r2SCAN gives La₃Co₂Ga₃ (C2/m) an imaginary part of the dielectric constant due to interband transitions at 0.5 eV of 57, an imaginary part of the dielectric constant due to interband transitions at 0.75 eV of 49, an imaginary part of the dielectric constant due to interband transitions at 1 eV of 37, an imaginary part of the dielectric constant due to interband transitions at 1.25 eV of 30, an imaginary part of the dielectric constant due to interband transitions at 1.5 eV of 27 and an imaginary part of the dielectric constant due to interband transitions at 2 eV of 20. r2SCAN gives Tm2Os3Ga10 (P4/mbm) a rigidity modulus of 87.6 GPa, a Young's modulus (Y) of 218 GPa, a Poisson's ratio of 0.25, a calculated density of 10.9 g cm⁻³, a bulk modulus −V(∂P/∂V) of 144 GPa and a universal anisotropic index of 0.21. r2SCAN gives GaRuSbO₆(100) surface (P4₂nm) (top layer O (out of 3 O), then 2 O (out of 3 O) and GaRuSb) a Δz of surface O (positive away from the slab center) of 0.12 Å. r2SCAN gives Mg₆Ag₁₀Ga (P3̄1m) a mean atomic volume of 18 Å³/atom. r2SCAN gives Hf2(PO4)2(SO4) (Cc) a C11 of 170 GPa, a C12 of 84.3 GPa, a C13 of 68.0 GPa, a C22 of 168 GPa, a C23 of 67.0 GPa and a C33 of 65.5 GPa. r2SCAN gives Mn₃AsN (I4/mcm) a net magnetic moment μ of 0.0 μB/atom. PET-OMAD-S (machine-learned potential) predicts that Ge₆SiC (P3m1) (under biaxial strain of -0.75% in the (0001) plane) (remark: without LO-TO splitting) has a highest Γ-point phonon frequency of 616 cm⁻¹. r2SCAN predicts that Pd₅B (P2₁/c) has a rigidity modulus of 43.7 GPa, a Young's modulus (Y) of 121 GPa, a Poisson's ratio of 0.38, a calculated density of 10.9 g cm⁻³, a bulk modulus −V(∂P/∂V) of 173 GPa and a universal anisotropic index of 0.07. vdW-DF3-opt2 predicts that PdAuIn₂ (P4/mmm) (at a pressure of 10 GPa) has a calculated band gap E_g of 0.0 eV. DD-RSH-CAM gives the point defect Tiᵢ in wurtzite AlN a ZPL energy for electron capture by the +3 charge state of 3.72 eV, a structural relaxation energy after a defect of charge +3 captures an electron of 0.91 eV, a free-to-bound emission peak (radiative electron capture, initial q = +3) of 2.81 eV and a photoluminescence linewidth at 300 K for recombination of a conduction-band electron with the defect in charge state +3 of 0.70 eV. r2SCAN gives SbNiF₆ (R3̄) (at a pressure of 3 GPa) a mean atomic volume of 12 Å³/atom. r²SCAN+U predicts that SrNiF₅ (P2₁/c) has a C11 of 77.8 GPa, a C12 of 37.6 GPa, a C13 of 41.0 GPa, a C22 of 55.0 GPa, a C23 of 18.4 GPa and a C33 of 108 GPa.